Simulation summary

[PBE+D3(BJ)] BiSbSe2I2 [Pmn2_1]: cell volume V (Z = 2) = 376.0 Å³
[GGA-PBE] Nb3C7 (niobium carbide) [Pmmm]: unit cell volume = 265.6 Å³, number of atoms in the cell = 20
[vdW-DF2] RbRhSe2 (rubidium rhodium selenide) [R3m]: conventional cell volume (hexagonal axes, Z = 3) = 326.3 Å³
[SOGGA] MgZrF6 [Fm-3m]: unit cell volume = 507.1 Å³, number of atoms in the cell = 32
[r²SCAN] RbSbF6 [R-3]: unit-cell volume (hexagonal axes, Z = 3) = 386.9 Å³
[MACE-MPA-0 (machine-learned potential)] intermetallic MoAl5 [P6_322]: volume of the unit cell (Z = 2) = 182.0 Å³
[r²SCAN] Ba3Ru2O6(O2)3 [C2/m]: unit cell volume = 596.4 Å³, number of formula units Z = 2
[r2SCAN+rVV10] Pb2InGaTe5 (lead indium gallium telluride) [Cmc2_1]: cell volume (36 atoms) = 1279 Å³
[TM] intermetallic IrZn6 [Fm-3m]: conventional cell volume = 413.1 Å³, number of formula units Z = 4, volume per atom = 14.75 Å³
[r²SCAN] NbNi [R-3m]: unit cell volume (hexagonal axes) = 1094 Å³, number of formula units Z = 39, volume per atom = 14.02 Å³
[B3LYP] geikielite (magnesium titanate) [R-3]: conventional cell volume (hexagonal axes) = 312.0 Å³, number of formula units Z = 6
[WC] Sr2SbH [P4/nmm]: unit cell volume (8 atoms) = 211.4 Å³
[r²SCAN] Al4BPAs4 [Imm2]: cell volume V (20 atoms) = 409.2 Å³
[r2SCAN+U] calcium magnesium tungstate [R3]: cell volume (hexagonal axes) = 350.4 Å³, number of atoms in the cell = 30
[PET-OMat-S (machine-learned potential)] BaSrMo2O6 (barium strontium molybdenum oxide) [P4/mmm]: unit cell volume (10 atoms) = 137.9 Å³
[MACE-MPA-0 (machine-learned potential)] B20 PtAl [P2_13]: cell volume = 117.3 Å³, number of atoms in the cell = 8
[r²SCAN] ordered Sr3In0.5Al0.5 [I4/mmm]: unit-cell volume = 704.3 Å³, number of atoms in the cell = 16
[GGA-PBEsol] CoNi3 [P4/mmm]: unit cell volume = 42.09 Å³, number of atoms in the cell = 4
[MACE-MPA-0 (machine-learned potential)] NiCo2Si2 (nickel cobalt silicide) [P3m1]: unit cell volume = 59.73 Å³, number of atoms in the cell = 5, volume per atom = 11.95 Å³
[GGA-PBEsol] ζ-MnZn13: volume of the unit cell (28 atoms) = 390.6 Å³
[r²SCAN] intermetallic Sr2Cu2In3 [C2/m]: cell volume V (14 atoms) = 347.8 Å³
[revPBE] AlVC2 (aluminum vanadium carbide) [R3m]: cell volume (hexagonal axes) = 145.4 Å³, number of formula units Z = 3, volume per atom = 12.11 Å³
[r²SCAN] CaPb2SnTe3S [Pm]: volume of the unit cell = 258.1 Å³, number of atoms in the cell = 8, volume per atom = 32.26 Å³
[GGA-PBEsol] HfTiO4 [P2/c]: unit cell volume (12 atoms) = 150.7 Å³